With PBE, we obtain for NaMgSb [P4/nmm] a conventional cell volume of 166.9 Å³ and a number of atoms in the cell of 6. Calculations on AlBIn2P4 [#38] with r2SCAN yield a conventional cell volume (Z = 2) of 328.0 Å³. With r2SCAN, we obtain for Ba2F2O2 [#12] a conventional cell volume (Z = 4) of 433.4 Å³. Calculations on Ag3LaLu5Rh [#99] with r2SCAN yield a conventional cell volume (Z = 1) of 236.5 Å³.